First-principles data

When monoclinic VAl [P2$_{1}$/m] is calculated with DFT-r2SCAN, the average Bader volume per V atom is 13.9 Å3 and the average Bader volume per Al atom is 15.4 Å3.